First-principles data

| Compound | Symmetry | Functional | Result |
|---|---|---|---|
| triclinic C30H38N6O4 | #2 | r²SCAN+rVV10 | average Bader volume of C 9.1 Å^3; average Bader volume of H 6.1 Å^3; average Bader volume of O 17.5 Å^3; average Bader volume of N 13.9 Å^3 |
| NiPdS2 | P-4m2 | r²SCAN | average Bader volume of Ni 13.2 Å^3; average Bader volume of Pd 17.9 Å^3; average Bader volume of S 18.7 Å^3 |
| BaCaFe4O8 | P-31m | r²SCAN+U | average Bader volume of Ba 23.6 Å^3; average Bader volume of Ca 11.9 Å^3; average Bader volume of Fe 9.6 Å^3; average Bader volume of O 15.2 Å^3 |
| Mn3RuS6 | R-3 | r²SCAN | average Bader volume of Mn 9.7 Å^3; average Bader volume of Ru 13.7 Å^3; average Bader volume of S 21.5 Å^3 |
| HfZrO | P21/c | r²SCAN | average Bader volume of Hf 18.7 Å^3; average Bader volume of Zr 17.7 Å^3; average Bader volume of O 10.3 Å^3 |
| TaNiTe2 | Pmna | r²SCAN+rVV10 | average Bader volume of Ni 12.4 Å^3; average Bader volume of Ta 14.9 Å^3; average Bader volume of Te 31.6 Å^3 |
| monoclinic Pd2PtTe4 | #12 | r²SCAN | average Bader volume of Pd 18.3 Å^3; average Bader volume of Pt 20.5 Å^3; average Bader volume of Te 27.0 Å^3 |
| triclinic C14H13BrO4 | #2 | r²SCAN+rVV10 | average Bader volume of C 9.6 Å^3; average Bader volume of H 6.1 Å^3; average Bader volume of O 15.3 Å^3; average Bader volume of Br 34.7 Å^3 |